Calculated properties

Pt<sub>3</sub>TeS<sub>5</sub> (Cm), sheet, number of layers: 1 | rVV10 (remark: doubtful) | E<sub>vac</sub> − E<sub>CBM</sub>: 4.37 eV
Sc<sub>3</sub>Rh<sub>4</sub>Ga<sub>2</sub> (P-3m1) | DFT-r2SCAN | bulk elastic modulus: 142 GPa
ordered MoTe<sub>0.5</sub>Se<sub>1.5</sub> (P3m1) | phonons at Γ and the response to a field (r2SCAN+rVV10) | ε<sub>s</sub> (AMSET input): 14.4 | effective polar optical phonon energy: 31 meV
SnO (Pmn21), Sb on Sn's site, in the growth that favours it most | r2SCAN+rVV10 with HSE06 band edges (remark: further charges may be stable) | E<sub>form</sub> at the VBM (q = -1): 3.17 eV
Al2Ti7O15 (P-1) | r2SCAN+U (remark: metallic, and in good metals electrons carry most of the heat) | ratio of bulk to shear moduli (K/G): 2.25 | longitudinal sound velocity: 9.05 km s⁻¹ | transverse acoustic velocity: 4.78 km s⁻¹ | average speed of sound: 5.35 km s⁻¹ | Debye temp.: 726 K | minimum lattice thermal conductivity: 2.2 W/mK
quicklime, Li<sub>Ca</sub> center, growth conditions most conducive to defect formation | r2SCAN with HSE06 band edges (remark: further charges may be stable) | formation energy (E<sub>F</sub> = E<sub>g</sub>/2): -0.09 eV
chalcopyrite LiInTe2 (I-42d) | evGW0 from r2SCAN | smallest direct gap from eigenvalue self-consistent GW0: 2.81 eV; vs measured: band gap = 1.5 eV (tetragonal, direct)
gold diantimonide (P-3m1) | r2SCAN+rVV10 | Im ε<sub>inter</sub> at ħω = 0.5 eV: 65 | Im ε<sub>inter</sub> at ħω = 0.75 eV: 66 | Im ε<sub>inter</sub> at ħω = 1 eV: 61 | Im ε<sub>inter</sub> at ħω = 1.25 eV: 52 | Im ε<sub>inter</sub> at ħω = 1.5 eV: 44 | Im ε<sub>inter</sub> at ħω = 2 eV: 19
K<sub>2</sub>Tl<sub>2</sub>SnCl<sub>6</sub> (C2/m) | r2SCAN+rVV10 | mean atomic volume: 32.6 A^3/atom
Pd<sub>12</sub>Bi<sub>3</sub>Te (P4/mmm) | DFT-r2SCAN | mean Bader atomic volume of palladium: 16.5 Å3 | mean Bader atomic volume of bismuth: 18.7 Å3 | mean Bader atomic volume of tellurium: 20.5 Å3
BaSr2Ga2 (Cmc21) | r2SCAN+rVV10 | mean Bader atomic volume of barium: 39.5 Å3 | mean Bader atomic volume of strontium: 35.8 Å3 | mean Bader atomic volume of gallium: 39.4 Å3
InP(001) contacted by LaCu<sub>2</sub> | r2SCAN with HSE06 band edges (remark: this method failed its lab check) | Φ<sub>Bn</sub>: -0.10 eV | Φ<sub>Bp</sub>: 1.43 eV
SrY<sub>3</sub>Se<sub>4</sub> (Cmmm) | r2SCAN+rVV10 | N(E<sub>F</sub>): 0.43 per eV per atom
Ag<sub>2</sub>MgP<sub>2</sub>S<sub>6</sub> (C2/c) | r2SCAN+rVV10 | pressure coefficient of the band gap dE_g/dP: 36.9 meV/GPa | calculated volumetric deformation potential of the energy gap: -1.27 eV | calculated hydrostatic deformation potential of the lowest direct gap (dE/d ln V): -1.42 eV | bulk modulus of elasticity: 34.5 GPa
manganous phosphate (P2<sub>1</sub>/c) | r2SCAN+U | first-neighbor distance r(P–O): 1.54 angstrom | first-neighbor distance r(Mn–O): 2.10 angstrom
europium thorium hydride Eu2ThH8 (Immm, no. 71) | DFT-r2SCAN | ΔE<sub>hull</sub>: 0.0 meV atom⁻¹ | crystal binding energy relative to isolated atoms: 3.29 eV atom⁻¹ | calculated density: 7.25 g/cm³ | formation energy with SOC: -0.653 eV atom⁻¹
AgPtSe<sub>4</sub> (Imma) | r2SCAN+rVV10 | silver 4d density of states at the Fermi energy per eV per silver atom: 0.19 | platinum 5d density of states at the Fermi energy per eV per platinum atom: 0.066 | selenium 4p density of states at the Fermi energy per eV per selenium atom: 0.39
AgCu<sub>4</sub>NiSn<sub>2</sub> (Pm), biaxial ε<sub>∥</sub> = +1%, (010) plane | WC | mean atomic volume: 14.7 A^3/atom
Ba<sub>3</sub>Sr<sub>4</sub>Ca<sub>5</sub> (P-1) | DFT-r2SCAN | plasma energy ħω_p: 1.40 eV | RMS Fermi velocity: 2.00 ×10⁵ m/s | minimum plasma frequency: 1.24 eV | maximum plasma frequency: 1.53 eV
V<sub>5</sub>Mo (P-3m1) | DFT-r2SCAN | plasma energy ħω_p: 4.28 eV | RMS Fermi velocity: 2.94 ×10⁵ m/s | ρ<sub>0</sub> × λ: 8.56 ×10⁻¹⁶ Ω m² | minimum plasma frequency: 4.09 eV | maximum plasma frequency: 4.64 eV | ρλ product along the best axis: 7.67 ×10⁻¹⁶ Ω m²
LaPt2In2 (P21/m) | DFT-r2SCAN | average QTAIM charge of La: 1.57 e | average QTAIM charge of Pt: -1.22 e | average QTAIM charge of In: 0.44 e
Cu<sub>3</sub>VSe<sub>3</sub>Te (R3m), using the Cu<sub>3</sub>VS<sub>3</sub>Te cell parameters | MS-B86bl | calculated smallest valence-to-conduction band gap at the same k-point: 1.255 eV
zinc telluride (P6<sub>4</sub>22), uniaxially strained by +1.5% along [0001] | DFT-r2SCAN | frequency of the lowest Γ-point optical mode (negative values denote imaginary frequencies): 51.76 1/cm
Li<sub>4</sub>CuTaO<sub>6</sub> (C2) | DFT-HSE06 | calculated VBM–CBM gap: 2.94 eV